1. Hf3Zr2Sn [Cmmm]: r2SCAN computed fundamental gap including spin–orbit effects 0.00 eV
2. Ga4SnSb2Se [I-42m]: r2SCAN+rVV10 average net Bader charge per Ga atom 0.40 e, average net Bader charge per Sn atom -0.03 e, average net Bader charge per Sb atom -0.39 e, average net Bader charge per Se atom -0.79 e
3. barium uranate (BaUO4) [Pbcm]: r2SCAN energy separation between the two highest valence bands 0.00 eV
4. Mo6SnSi [P4/mmm]: r2SCAN incompressibility 235 GPa
5. Bi2Te3-type indium(III) telluride, electron transport: HSE06 + spin-orbit coupling absolute Seebeck coefficient S(T = 900 K) at doping level N = 1e+21 cm⁻³ -15 μV K⁻¹
6. C10H13Cl2NO4 [P-1]: r2SCAN+rVV10 mean C Bader volume 8.3 Å^3, mean H Bader volume 5.4 Å^3, mean O Bader volume 16.3 Å^3, mean N Bader volume 10.2 Å^3, mean Cl Bader volume 28.4 Å^3
7. ordered AgGaTe0.5Se1.5 [C2], missing tellurium atom (v_Te), in the growth that favours it most: r2SCAN+rVV10 with HSE06 band edges E_f(q = +2, EF = E_VBM) 1.43 eV, E_f(q = +1, EF = E_VBM) 2.34 eV, E_f(q = 0, EF = E_VBM) 2.22 eV, E_f(q = -1, EF = E_VBM) 2.85 eV, E_f(q = -2, EF = E_VBM) 4.05 eV
8. Fm-3m BaSe(100) on I4/mmm BaO2(110), fit 2: r2SCAN+rVV10 with HSE06 band edges valence band lineup (film measured from the substrate) 0.935 eV, conduction band lineup (film measured from the substrate) -0.255 eV
9. Nd2Mo2O7 [I4_1/a]: r2SCAN+U mean local plus induced spin moment per Mo atom 2 μB
10. Ta3Nb4W4 [C2/m]: r2SCAN worst-axis ρ0λ 8.39 ×10⁻¹⁶ Ω m²
11. Pt(001) on ZnO(11−20) (wurtzite structure): r2SCAN+rVV10 with HSE06 band edges Schottky barrier to the conduction band 0.42 eV [experiment: Pt on ZnO: Schottky barrier for electrons 0.75 eV (300 K, vacuum cleaved, photoresponse)]
12. CsYBe2F8 [R32]: r2SCAN Cs-site Vzz 10.0 ×10²¹ V/m², Cs-site field-gradient asymmetry parameter 0.00, Cs NQCC (absolute value) 0.833 MHz, maximum cesium nuclear quadrupole resonance (NQR) frequency 0.179 MHz, Y-site Vzz -8.32 ×10²¹ V/m², Y-site field-gradient asymmetry parameter 0.00
13. Ba2Bi2O7 [C2/m], -3.6% biaxial strain in the (010) plane, other dimensions held: HSE06 computed smallest valence-to-conduction band gap at the same k-point 3.010 eV
14. Tl4Nb2S11 [P-1]: HSE06 computed minimum direct band gap 2.11 eV
15. HfZrSn [P4/nmm]: r2SCAN incompressibility 109 GPa
16. ordered Na0.5Li0.5YF4 [Cmcm], electron transport: r2SCAN + spin-orbit coupling largest ratio of power factor to scattering time at 300 K 3.3 ×10¹⁰ W/(m K² s), largest ratio of power factor to scattering time at 600 K 8.9 ×10¹⁰ W/(m K² s), largest ratio of power factor to scattering time at 900 K 15 ×10¹⁰ W/(m K² s)
17. NpI2Br [C2/m]: r2SCAN+rVV10 shifted to the HSE06 gap computed excess of the optical onset over the energy gap 0.25 eV, direct absorption edge (α = 10 μm⁻¹) 2.86 eV, direct contribution to the absorption coefficient at 589 nm 0.00 per μm, theoretical maximum power conversion efficiency of a 0.5 μm thick solar cell from direct absorption 8.7 %
18. MgIrP [Pnma]: r2SCAN NN Ir–P separation 2.35 Å, NN Mg–P separation 2.70 Å
19. Ba3AlO5 [I4/mcm], (110) facet: r2SCAN surface energy σ 0.7 J m⁻²
20. Nb2Ni2Sn [Cmmm]: r2SCAN (remark: metallic, and in good metals electrons carry most of the heat) ratio of bulk modulus to shear modulus 2.45, P-wave velocity VP 5.41 km/s, speed of sound (transverse waves) 2.78 km/s, average elastic wave velocity vm 3.12 km/s, Debye temp. 373 K, minimum lattice thermal conductivity κ_min 0.98 W/m·K
21. ZrPtSSe3 [Pm], sheet, 3 layers: r2SCAN+D3(BJ) cleavage energy 0.4 J m⁻²
22. CuC2NH2Br [P-1]: r2SCAN+rVV10 me* 3.10 m0
23. TiSi2(001) [Fddd]/Ag2BaGeS4(110): r2SCAN+rVV10 with HSE06 band edges (remark: this method failed a lab check: a barrier's change between two metals on one substrate) Schottky barrier to the conduction band 0.66 eV, Schottky barrier to the valence band 0.97 eV
24. Mg3PdPt12 [P4/mmm]: r2SCAN elastic stiffness constant C11 296 GPa, elastic stiffness constant C12 180 GPa, elastic stiffness constant C13 176 GPa, elastic stiffness constant C33 299 GPa, elastic stiffness constant C44 104 GPa, elastic stiffness constant C66 114 GPa
25. Ga3N2Sb [Cm]: r2SCAN (remark: without LO-TO splitting) highest Γ-point phonon frequency 755 1/cm
26. Cd2SnPbPAs3 [P1], +3% biaxial strain in the (001) plane, other dimensions held: PET-OMat-S (machine-learned potential) E(ε) − E(0) 15.26 meV/atom, mean biaxial stress (tension positive) 2.583 GPa
27. YbSe2 [P4/nmm]: r2SCAN free-carrier plasma energy without interband screening 4.44 eV, lowest bare plasma energy over all polarisations 0.84 eV, lowest plasmon energy ħω_pl 2.93 eV, width of the transparent region above the plasmon frequency 0.00 eV, LSPR quality factor −ε′/ε″ (λ = 633 nm) 1.7, solar absorptivity of the opaque material 42 %
28. KLiMg2Br6 [C2/c]: r2SCAN+rVV10 mh* (∥ a) 8.1 m0, hole effective mass along [010] 18 m0, out-of-plane hole effective mass (⊥ ab) 19 m0
29. CuPO4 [C2/c]: r2SCAN + spin-orbit coupling valence-band spin splitting 0.00 meV, linear-in-k valence-band spin-splitting parameter 0.00 eV Å, spin-orbit-induced spin splitting in the conduction band 0.00 meV, conduction-band spin-splitting coefficient α 0.00 eV Å
30. a-Si–Na–Al–O (21.9 at.% Si, 12.1 at.% Na, 6.5 at.% Al and 59.5 at.% O): r2SCAN+rVV10 (remark: a learned potential made the glass) density 2.40 g/cm³
31. Sr2CaO3 [P-3m1], -1% biaxial strain in the (0001) plane: M06 computed smallest valence-to-conduction band gap at the same k-point 5.801 eV
32. PdGaO2 [P6_3/mmc]: r2SCAN (remark: metallic, and in good metals electrons carry most of the heat) carrier thermal conductivity at 300 K according to the Wiedemann–Franz law 130 W/m·K, ratio of bulk modulus to shear modulus 2.38, P-wave velocity VP 6.22 km/s, speed of sound (transverse waves) 3.23 km/s, average elastic wave velocity vm 3.61 km/s, Debye temp. 480 K, minimum lattice thermal conductivity κ_min 1.4 W/m·K